Within DFT (r2SCAN), LaCeCd2As2O2 (P4mm, tetragonal) is found to have an E_coh of 4.66 eV/atom and a density ρ of 6.94 g/cm³. Within DFT (r2SCAN), Ag3SnAs7 (P2_1/m, monoclinic) is found to have an E_coh of 2.92 eV/atom, a density ρ of 6.25 g/cm³ and a SOC-corrected formation energy of -0.014 eV/atom. ordered Sr0.6Ca0.4 (R-3m, rhombohedral) was studied in DFT (r2SCAN), where its E_coh equals 1.90 eV/atom and its density ρ equals 2.22 g/cm³. Within DFT (r2SCAN), ScNpTiO6 (P4_2nm, tetragonal) is found to have an E_coh of 6.77 eV/atom, a density ρ of 6.33 g/cm³ and a SOC-corrected formation energy of -3.435 eV/atom.